| Crystal | Symmetry | Method | Result |
|---|---|---|---|
| Pb2CuReO6 | Fm-3m | PET-OMat-S (machine-learned potential) | unit cell volume (40 atoms) 528.4 Å³; volume per atom 13.21 Å³ |
| wurtzite AlP | P63mc, no. 186 | AM05 | unit-cell volume 83.06 Å³; number of formula units Z 2; volume per atom 20.77 Å³ |